Calculated properties

Q: What does r2SCAN give for TlBe2Zr2 (P4/mbm, tetragonal)?
A: The unit cell volume is 167.9 Å³, the number of atoms in the cell is 10 and the volume per atom is 16.79 Å³.

Q: What does r2SCAN give for Ta4N (C2/m, monoclinic)?
A: The conventional cell volume is 155.0 Å³ and the number of formula units Z is 2.

Q: What does PBEsol give for SnSiO4 (Cmmm, orthorhombic)?
A: The conventional cell volume is 119.4 Å³ and the number of formula units Z is 2.

Task: estimate the SevenNet-l3i5 (machine-learned potential) result for In4SbBi3 (Amm2).
Answer: cell volume V 496.9 Å³ and number of atoms in the cell 16

Q: What does PET-OMat-S+D3(BJ) (machine-learned potential) give for Ag3Li2NaC6 (R32, rhombohedral)?
A: The unit cell volume (hexagonal axes) is 626.5 Å³, the number of formula units Z is 3 and the volume per atom is 17.40 Å³.

Task: estimate the r2SCAN+rVV10 result for VNbS3 (P6322, hexagonal).
Answer: unit cell volume (20 atoms) 339.2 Å³ and volume per atom 16.96 Å³

Task: estimate the PET-OMAD-S (machine-learned potential) result for WZr (Fd-3m, cubic).
Answer: conventional cell volume 285.7 Å³, number of atoms in the cell 16 and volume per atom 17.85 Å³

Task: estimate the r2SCAN result for HfRu2Si (Fm-3m, cubic).
Answer: cell volume V (Z = 4) 232.2 Å³

Q: What does HSE06 give for Hg2Zn2TeSe3 (Cm, monoclinic)?
A: The volume of the unit cell (16 atoms) is 443.0 Å³.

Q: What does r2SCAN+rVV10 give for CdGeI4 (C2/m, monoclinic)?
A: The cell volume (Z = 2) is 431.0 Å³.

Q: What does PBE give for Nb7HfC2N6 (Pmm2, orthorhombic)?
A: The volume of the conventional unit cell is 176.7 Å³ and the number of atoms in the cell is 16.

Q: What does r2SCAN+rVV10 give for Hg3Sn2Se4Te (R3m)?
A: The unit-cell volume (hexagonal axes) is 762.1 Å³ and the number of formula units Z is 3.

Q: What does r2SCAN give for KNiMoF6 (F-43m)?
A: The unit cell volume is 529.2 Å³ and the number of formula units Z is 4.

Q: What does r2SCAN0 give for Rb3Ba2W2O12As (P-1, triclinic)?
A: The volume of the unit cell is 834.0 Å³ and the number of atoms in the cell is 40.

Task: estimate the HSE03 result for LaAuGa6 (P4/mmm).
Answer: volume of the conventional unit cell 159.6 Å³ and number of atoms in the cell 8

Task: estimate the r2SCAN result for NbV4Ru5 (P4/mmm).
Answer: volume of the unit cell 139.0 Å³, number of atoms in the cell 10 and volume per atom 13.90 Å³

Task: estimate the r2SCAN result for Pd6CeO8 (Immm, orthorhombic).
Answer: unit cell volume 384.3 Å³, number of atoms in the cell 30 and volume per atom 12.81 Å³

Task: estimate the PBEsol result for SnCo3Fe2 (P-3m1, trigonal).
Answer: cell volume 73.66 Å³ and number of formula units Z 1

Task: estimate the r2SCAN+rVV10 result for Mn4Rh5Ge (R-3m).
Answer: unit cell volume (hexagonal axes, Z = 3) 412.8 Å³

Q: What does PBEsol give for YSc2Se (R3m, rhombohedral)?
A: The unit cell volume (hexagonal axes, Z = 3) is 292.4 Å³.

Task: estimate the PET-OMat-S (machine-learned potential) result for Zn2MgS3 (P3m1, trigonal).
Answer: cell volume (6 atoms) 126.9 Å³

Task: estimate the PET-OMAD-S (machine-learned potential) result for SnNbSc (P4/nmm, tetragonal).
Answer: unit cell volume (Z = 2) 126.3 Å³ and volume per atom 21.05 Å³

Task: estimate the r2SCAN+rVV10 result for K2TiTeS2 (Cmcm).
Answer: volume of the unit cell 677.3 Å³ and number of formula units Z 4

Q: What does r2SCAN0 give for CaSrO2 (P4/mmm, tetragonal)?
A: The unit cell volume is 61.60 Å³, the number of formula units Z is 1 and the volume per atom is 15.40 Å³.

Task: estimate the HSE06 result for Cu2LiBa (R3m, rhombohedral).
Answer: unit-cell volume (hexagonal axes, Z = 3) 290.8 Å³

Task: estimate the r2SCAN result for Al2Ta (Pnma, orthorhombic).
Answer: unit-cell volume 192.0 Å³ and number of atoms in the cell 12

Q: What does PW91 give for elemental iron (Fe) (Fm-3m, cubic)?
A: The cell volume (4 atoms) is 41.25 Å³ and the volume per atom is 10.31 Å³.

Task: estimate the CAM-B3LYP result for Zn2MgTe3 (Cmc21, orthorhombic).
Answer: volume of the conventional unit cell 734.4 Å³ and number of atoms in the cell 24

Task: estimate the HSE06 result for Ta4TiN5 (P-6m2).
Answer: unit cell volume (10 atoms) 104.7 Å³

Task: estimate the r2SCAN+rVV10 result for sodium hexabromorhenate(IV) (Na2ReBr6) (R-3, rhombohedral).
Answer: unit cell volume (hexagonal axes, 27 atoms) 765.2 Å³ and volume per atom 28.34 Å³

Task: estimate the PBEsol result for Al3GaO6 (R3).
Answer: volume of the conventional unit cell (hexagonal axes, 30 atoms) 265.8 Å³

Q: What does r2SCAN give for ErPrS3 (P21/m, monoclinic)?
A: The unit cell volume (40 atoms) is 926.4 Å³.